First-principles data

| Formula | Space group | System | Method | Remark | Result |
|---|---|---|---|---|---|
| Zn3In2Se6 | R3 | Se vacancy, site 3a at 0 0 0.3 | DD-RSH-CAM | further charges may be stable | E(2+/0) - E_VBM 1.46 eV; E_CBM - E(2+/0) 0.85 eV |
| C | Fd-3m, cubic | substitutional Al neighboring substitutional Sn | HSE06 | - | E(+/0) - E_VBM 3.30 eV; E_CBM - E(+/0) 2.00 eV; E(0/-) - E_VBM 3.55 eV; E_CBM - E(0/-) 1.76 eV |
| gamma-LiBO2 | - | interstitial H | r2SCAN with HSE06 band edges | - | E(+/-) - E_VBM 5.14 eV; E_CBM - E(+/-) 4.07 eV |
| InS | Pnnm, orthorhombic | P-for-S substitution | r2SCAN with HSE06 band edges | further charges may be stable | E(+/-) - E_VBM 0.77 eV; E_CBM - E(+/-) 1.43 eV |